Calculated properties

Calculations on orthorhombic V5Pd (Cmmm, no. 65) with optPBE-vdW yield a unit cell volume of 164.6 Å³ and a number of atoms in the cell of 12.
With GFN1-xTB (tight binding), we obtain for trigonal In5GaP6 (P3m1, no. 156) a unit cell volume (12 atoms) of 309.2 Å³.
With r2SCAN, we obtain for V2Si (I4/mmm) a volume of the conventional unit cell of 77.37 Å³, a number of formula units Z of 2 and a volume per atom of 12.90 Å³.
With PET-OMat-S (machine-learned potential), we obtain for monoclinic Cd2Zn8S8TeSe (Pm, no. 6) a unit cell volume of 451.6 Å³, a number of atoms in the cell of 20 and a volume per atom of 22.58 Å³.
Calculations on Hf2SiPTe2 (P-4m2) with HSE06+D3(BJ) yield a conventional cell volume of 123.1 Å³ and a number of atoms in the cell of 6.
Calculations on tetragonal ScMn2Al4 (I4/mmm, no. 139) with PBEsol yield a volume of the conventional unit cell (14 atoms) of 206.2 Å³.
Calculations on tetragonal HfIr5Al4 (P4/mmm, no. 123) with vdW-DF2 yield a unit cell volume (10 atoms) of 153.6 Å³.
Calculations on monoclinic HfS2Br2 (C2/m, no. 12) with PET-OMat-S+D3(BJ) (machine-learned potential) yield a unit cell volume (Z = 4) of 505.7 Å³.